Calculated properties

With DFT (r2SCAN), we obtain for ScNiAl2 (P4/mmm) a volume of 15.3 Å³/atom.